DFT results

LiZnGeTaN4 (No. 82) by HSE06, on the structure from r²SCAN → HSE06 electronic dielectric constant 5.41
LiAsP2O7 (No. 5) by HSE06, on the structure from r²SCAN → HSE06 electronic dielectric constant 3.17
MgTiN2 (No. 166) by HSE06, on the structure from r²SCANh → HSE06 electronic dielectric constant 8.55
ZnHfO3 (No. 167) by HSE06, on the structure from r²SCAN → HSE06 electronic dielectric constant 4.09